Simulation summary

With HSE, we obtain for OI-TiO2 in Pbca a calculated E$_g$ of 3.80 eV. Measurements on it find a band gap of 3.2 eV (brookite, approximate).
With HSE, we obtain for strontium hexafluorogermanate in R$\bar{3}$, No. 148 a calculated E$_g$ of 8.87 eV.
Calculations on inverse spinel magnesium orthotitanate in Imma, No. 74 with mBJ yield a calculated E$_g$ of 3.87 eV.
Calculations on AlN in P42/mnm with r2SCAN+D3(BJ) yield a calculated E$_g$ of 4.59 eV. Measurements on AlN (phase not stated) find a band gap of 6.2 eV (298 K, second group's measurement, ±0.1 eV, optical absorption).